DFT results

Compound; Space group; Theory; Result
Ac(OH)S; P3m1; r2SCAN; "main component Vzz of the EFG tensor at Ac 46.4 ×10²¹ V/m²; ηQ(Ac) 0.00; main component Vzz of the EFG tensor at O 12.0 ×10²¹ V/m²; ηQ(O) 0.00; magnitude of e²qQ/h at the O site 7.43 MHz; highest O NQR frequency 2.23 MHz"
La2NiSnN; P2_1/m; r2SCAN; "main component Vzz of the EFG tensor at N -0.52 ×10²¹ V/m²; ηQ(N) 0.32; magnitude of e²qQ/h at the N site 0.257 MHz; highest N NQR frequency 0.213 MHz"